Simulation summary

LaZnGa (P63/mmc, hexagonal) by DFT (PBEsol) -> volume of the unit cell (Z = 2) 134.6 Å³, volume per atom 22.43 Å³
Ba2ZrSnO6 (P4/mmm, tetragonal) by MACE-MPA-0 (machine-learned potential) -> unit-cell volume (Z = 1) 150.4 Å³
NaSiB3 (R-3m, rhombohedral) by r²SCAN+rVV10 -> conventional cell volume (hexagonal axes) 351.9 Å³, number of atoms in the cell 30
Ir2PtAl3 (Cmmm, orthorhombic) by DFT (r2SCAN) -> unit cell volume 165.3 Å³, number of formula units Z 2
SrPd2CuGa4 (R-3m) by DFT (r2SCAN) -> unit cell volume (hexagonal axes) 438.5 Å³, number of atoms in the cell 24, volume per atom 18.27 Å³
ZnB4Sb3 (P1, triclinic) by r²SCAN+rVV10 -> unit cell volume 1358 Å³, number of atoms in the cell 72, volume per atom 18.86 Å³
V3Se5 (C2/c, monoclinic) by r²SCAN+rVV10 -> cell volume V 1285 Å³, number of atoms in the cell 64
NaLiBe2F6 (P43212, tetragonal) by DFT (r2SCAN) -> volume of the unit cell (40 atoms) 437.2 Å³, volume per atom 10.93 Å³
Pb3CdTe4 (P4/mmm, tetragonal) by DFT (PBEsol) -> unit cell volume 255.5 Å³, number of formula units Z 1
neptunium(III) bromide (P63/m, hexagonal) by hybrid DFT (HSE06) -> unit cell volume (8 atoms) 242.9 Å³, volume per atom 30.36 Å³
PbTe23S12O84 (P1, triclinic) by r²SCAN+rVV10 -> cell volume V (120 atoms) 1711 Å³
Li3FeO4 (Pmn21, orthorhombic) by r²SCAN+U -> unit-cell volume (Z = 2) 164.5 Å³, volume per atom 10.28 Å³
K2TaBiO6 (Fm-3m, cubic) by WC -> unit cell volume 552.2 Å³, number of atoms in the cell 40
Ba8Ga3FeSe4 (Cm, monoclinic) by DFT (r2SCAN) -> unit cell volume (32 atoms) 1183 Å³, volume per atom 36.97 Å³
Y2S2Te (Immm) by DFT (r2SCAN) -> conventional cell volume 302.7 Å³, number of atoms in the cell 10
PGO (P-6, hexagonal) by DFT (r2SCAN) -> unit cell volume 972.4 Å³, number of formula units Z 3